Formula	Symmetry	Theory	Result
Sr2MnCmO6	P21/c	r²SCAN+U	number of 2p electrons per oxygen atom in filled states 5.0; centroid of the occupied O 2p PDOS (EF = 0) -2.66 eV
V2MnGa	Immm	r²SCAN	number of 4p electrons per gallium atom in filled states 2.7; centroid of the occupied Ga 4p PDOS (EF = 0) -2.95 eV
Cr3 Li4 Mn1 O8	C2/m	r²SCAN+U	number of 3d electrons per manganese atom in filled states 5.0; barycentre of the filled part of the Mn 3d band referenced to the valence band edge Ev -4.06 eV; number of 3d electrons per chromium atom in filled states 4.1; barycentre of the filled part of the Cr 3d band referenced to the valence band edge Ev -2.71 eV; number of 2p electrons per oxygen atom in filled states 5.1; barycentre of the filled part of the O 2p band referenced to the valence band edge Ev -3.95 eV
B2 Nb2 Ru5 V1	P4/mbm	r²SCAN	number of 4d electrons per niobium atom in filled states 4.0; centroid of the occupied Nb 4d PDOS (EF = 0) -3.06 eV; number of 3d electrons per vanadium atom in filled states 3.7; centroid of the occupied V 3d PDOS (EF = 0) -2.89 eV; number of 4d electrons per ruthenium atom in filled states 7.2; centroid of the occupied Ru 4d PDOS (EF = 0) -3.39 eV
Bi2 Co1 O6 Ti1	Pm	r²SCAN+U	number of 3d electrons per titanium atom in filled states 1.9; barycentre of the filled part of the Ti 3d band referenced to the valence band edge Ev -3.97 eV; number of 2p electrons per oxygen atom in filled states 5.0; barycentre of the filled part of the O 2p band referenced to the valence band edge Ev -3.37 eV
Fe6PdPt5	Immm	r²SCAN	number of 3d electrons per iron atom in filled states 6.5; centroid of the occupied Fe 3d PDOS (EF = 0) -3.28 eV; number of 4d electrons per palladium atom in filled states 9.3; centroid of the occupied Pd 4d PDOS (EF = 0) -3.53 eV; number of 5d electrons per platinum atom in filled states 9.0; centroid of the occupied Pt 5d PDOS (EF = 0) -3.78 eV
Cu3 Nb1 Zn2	P4/mmm	r²SCAN	number of 4d electrons per niobium atom in filled states 4.5; centroid of the occupied Nb 4d PDOS (EF = 0) -2.12 eV; number of 3d electrons per copper atom in filled states 9.8; centroid of the occupied Cu 3d PDOS (EF = 0) -3.35 eV; number of 3d electrons per zinc atom in filled states 10; centroid of the occupied Zn 3d PDOS (EF = 0) -7.65 eV
Au1 Rh1 Se3 Sn1	Cmcm	r²SCAN	number of 5d electrons per gold atom in filled states 9.6; centroid of the occupied Au 5d PDOS (EF = 0) -4.26 eV; number of 4d electrons per rhodium atom in filled states 8.0; centroid of the occupied Rh 4d PDOS (EF = 0) -2.70 eV; number of 5s electrons per tin atom in filled states 1.6; centroid of the occupied Sn 5s PDOS (EF = 0) -6.81 eV
As3 Ni4 S4 Se1	R3	r²SCAN	number of 4p electrons per selenium atom in filled states 4.2; centroid of the occupied Se 4p PDOS (EF = 0) -4.84 eV; number of 3p electrons per sulfur atom in filled states 4.5; centroid of the occupied S 3p PDOS (EF = 0) -4.66 eV
PdPtTe4	P2/m	r²SCAN+rVV10	number of 5p electrons per tellurium atom in filled states 4.1; centroid of the occupied Te 5p PDOS (EF = 0) -3.68 eV
Co1 Ge4 Ni1 Y2	Amm2	r²SCAN	number of 4s electrons per germanium atom in filled states 1.4; centroid of the occupied Ge 4s PDOS (EF = 0) -9.24 eV; number of 4p electrons per germanium atom in filled states 2.9; centroid of the occupied Ge 4p PDOS (EF = 0) -3.58 eV
Pd6 Pt1 Ti1	P4/mmm	r²SCAN	number of 3d electrons per titanium atom in filled states 2.6; centroid of the occupied Ti 3d PDOS (EF = 0) -2.50 eV; number of 4d electrons per palladium atom in filled states 9.3; centroid of the occupied Pd 4d PDOS (EF = 0) -2.86 eV; number of 5d electrons per platinum atom in filled states 9.0; centroid of the occupied Pt 5d PDOS (EF = 0) -2.61 eV
Ag1 Au6 Ga2	Amm2	r²SCAN	number of 4p electrons per gallium atom in filled states 2.3; centroid of the occupied Ga 4p PDOS (EF = 0) -4.20 eV
Ni2B (dinickel boride)	Pnma	r²SCAN	number of 3d electrons per nickel atom in filled states 8.8; centroid of the occupied Ni 3d PDOS (EF = 0) -2.33 eV; number of 2p electrons per boron atom in filled states 2.7; centroid of the occupied B 2p PDOS (EF = 0) -4.67 eV
PdPt7Ge2Bi2	I4/mmm	r²SCAN	number of 4p electrons per germanium atom in filled states 2.5; centroid of the occupied Ge 4p PDOS (EF = 0) -3.85 eV; number of 6s electrons per bismuth atom in filled states 1.8; centroid of the occupied Bi 6s PDOS (EF = 0) -11.10 eV; number of 6p electrons per bismuth atom in filled states 3.0; centroid of the occupied Bi 6p PDOS (EF = 0) -3.59 eV
HfO2	Pbca	r²SCAN	number of 5d electrons per hafnium atom in filled states 1.6; barycentre of the filled part of the Hf 5d band referenced to the valence band edge Ev -3.50 eV; number of 2p electrons per oxygen atom in filled states 4.9; barycentre of the filled part of the O 2p band referenced to the valence band edge Ev -2.49 eV
Ir5 Nb4 Ru4	I4/m	r²SCAN	number of 4d electrons per niobium atom in filled states 4.1; centroid of the occupied Nb 4d PDOS (EF = 0) -3.29 eV; number of 4d electrons per ruthenium atom in filled states 7.2; centroid of the occupied Ru 4d PDOS (EF = 0) -2.99 eV; number of 5d electrons per iridium atom in filled states 7.8; centroid of the occupied Ir 5d PDOS (EF = 0) -3.71 eV
Bi4 Br2 O9 Te2	P4mm	r²SCAN+rVV10	number of 5p electrons per tellurium atom in filled states 1.9; barycentre of the filled part of the Te 5p band referenced to the valence band edge Ev -4.46 eV; number of 4p electrons per bromine atom in filled states 5.5; barycentre of the filled part of the Br 4p band referenced to the valence band edge Ev -1.47 eV; number of 2p electrons per oxygen atom in filled states 5.0; barycentre of the filled part of the O 2p band referenced to the valence band edge Ev -2.74 eV
TiNbMoCo	F-43m	r²SCAN	number of 3d electrons per cobalt atom in filled states 7.7; centroid of the occupied Co 3d PDOS (EF = 0) -2.34 eV
Ag2 In3 Ti3	Immm	r²SCAN	number of 5p electrons per indium atom in filled states 2.6; centroid of the occupied In 5p PDOS (EF = 0) -3.15 eV
Ga1 Np1 O6 Sr1	P-31c	r²SCAN	number of 5f electrons per neptunium atom in filled states 3.5; barycentre of the filled part of the Np 5f band referenced to the valence band edge Ev -1.85 eV; number of 2p electrons per oxygen atom in filled states 4.7; barycentre of the filled part of the O 2p band referenced to the valence band edge Ev -1.96 eV
Np3Se4	I-43d	r²SCAN	number of 6d electrons per neptunium atom in filled states 2.0; number of 5f electrons per neptunium atom in filled states 4.3; centroid of the occupied Np 5f PDOS (EF = 0) -1.46 eV; number of 4p electrons per selenium atom in filled states 4.4; centroid of the occupied Se 4p PDOS (EF = 0) -4.36 eV
CaAu4Sn5	Immm	r²SCAN	number of 5d electrons per gold atom in filled states 9.6; centroid of the occupied Au 5d PDOS (EF = 0) -5.16 eV; number of 5s electrons per tin atom in filled states 1.7; centroid of the occupied Sn 5s PDOS (EF = 0) -7.19 eV; number of 5p electrons per tin atom in filled states 2.7; centroid of the occupied Sn 5p PDOS (EF = 0) -3.18 eV
Ag2O3	Fdd2	r²SCAN	number of 4d electrons per silver atom in filled states 9.1; barycentre of the filled part of the Ag 4d band referenced to the valence band edge Ev -3.93 eV; number of 2p electrons per oxygen atom in filled states 4.9; barycentre of the filled part of the O 2p band referenced to the valence band edge Ev -2.76 eV